{"compound": "Cs₈Fe₂O₇", "space_group": "P2₁/c, no. 14", "method": "r2SCAN+U", "net magnetic moment μ [μB per atom]": 0.00}
{"compound": "Fe3Pt3Sb2As", "space_group": "P-6", "system": "on the lattice of Fe3Ni3Sb2As", "method": "PBEsol+SOC", "net magnetic moment μ [μB per atom]": 0.74}
{"compound": "Tl2CuHgCl6", "space_group": "C2/m", "method": "r2SCAN+U+rVV10", "net magnetic moment μ [μB per atom]": 0.00}
{"compound": "TiTaMn2", "space_group": "P4/mmm", "method": "DFT-r2SCAN", "net magnetic moment μ [μB per atom]": 0.15}
{"compound": "Gd₃BiO₇", "space_group": "Cmcm, no. 63", "method": "DFT-r2SCAN", "net magnetic moment μ [μB per atom]": 0.00}
{"compound": "GaVF₄", "space_group": "C2/c, no. 15", "method": "r2SCAN+U", "net magnetic moment μ [μB per atom]": 0.33}
{"compound": "Si₂As₂H₇", "space_group": "P2₁/c, no. 14", "method": "DFT-r2SCAN", "net magnetic moment μ [μB per atom]": 0.00}
{"compound": "LaFe₄Al₈", "space_group": "I4/mmm, no. 139", "system": "ferromagnetic order", "method": "OFR2", "net magnetic moment μ [μB per atom]": 0.48}